## La2O5Sr2 (Cmce), at 300 K
DFT-r2SCAN results
cutoff frequency for 50% of the phonon heat transport in 100 nm grains: 71 cm^-1
cutoff frequency for 90% of the phonon heat transport in 100 nm grains: 326 cm^-1

## Ti3Si (P42/n), at 600 K
DFT-r2SCAN results
cutoff frequency for 50% of the phonon heat transport in 100 nm grains: 80 cm^-1
cutoff frequency for 90% of the phonon heat transport in 100 nm grains: 175 cm^-1

## Cu2ScGaO4 (P-3m1), at 600 K
DFT-r2SCAN results
cutoff frequency for 50% of the phonon heat transport in 100 nm grains: 120 cm^-1
cutoff frequency for 90% of the phonon heat transport in 100 nm grains: 347 cm^-1

## Ba2Na2O2S4U (P-1), at 300 K
DFT-r2SCAN results
cutoff frequency for 50% of the phonon heat transport in 100 nm grains: 42 cm^-1
cutoff frequency for 90% of the phonon heat transport in 100 nm grains: 300 cm^-1

## AsOSrZn (P-3m1), at 300 K
DFT-r2SCAN results
cutoff frequency for 50% of the phonon heat transport in 100 nm grains: 74 cm^-1
cutoff frequency for 90% of the phonon heat transport in 100 nm grains: 156 cm^-1

## N4SrWZn2 (I-42m), at 300 K
DFT-r2SCAN results
cutoff frequency for 50% of the phonon heat transport in 100 nm grains: 79 cm^-1
cutoff frequency for 90% of the phonon heat transport in 100 nm grains: 161 cm^-1

## defect chalcopyrite HgIn2Te4, at 300 K
r²SCAN+rVV10 results
cutoff frequency for 50% of the phonon heat transport in 100 nm grains: 26 cm^-1
cutoff frequency for 90% of the phonon heat transport in 100 nm grains: 55 cm^-1

## CsHoS4Si (P212121), at 300 K
r²SCAN+rVV10 results
cutoff frequency for 50% of the phonon heat transport in 100 nm grains: 44 cm^-1
cutoff frequency for 90% of the phonon heat transport in 100 nm grains: 149 cm^-1

## CuF7Na2Sc (Pnma), at 300 K
DFT-r2SCAN results
cutoff frequency for 50% of the phonon heat transport in 100 nm grains: 57 cm^-1
cutoff frequency for 90% of the phonon heat transport in 100 nm grains: 298 cm^-1

## CuGeMn2S4 (I-42m), at 300 K
DFT-r2SCAN results
cutoff frequency for 50% of the phonon heat transport in 100 nm grains: 54 cm^-1
cutoff frequency for 90% of the phonon heat transport in 100 nm grains: 122 cm^-1

## CrO(OH) (Pmn21), at 600 K
r²SCAN+U results
cutoff frequency for 50% of the phonon heat transport in 100 nm grains: 167 cm^-1
cutoff frequency for 90% of the phonon heat transport in 100 nm grains: 276 cm^-1

## c-Zr3N4 (I-43d), at 600 K
DFT-r2SCAN results
cutoff frequency for 50% of the phonon heat transport in 100 nm grains: 127 cm^-1
cutoff frequency for 90% of the phonon heat transport in 100 nm grains: 383 cm^-1